Calculations on CsBaPS4 in Pnma with r2SCAN+rVV10 yield an energy above hull (E_hull) of 0.0 meV/atom, a cohesive energy per atom of 4.15 eV per atom and a ρ_calc of 3.59 g/cm^3.

Calculations on Rb2ZrSiO5 in Pnma, #62 with r²SCAN yield an energy above hull (E_hull) of 0.0 meV/atom, a cohesive energy per atom of 5.84 eV per atom and a ρ_calc of 4.71 g/cm^3.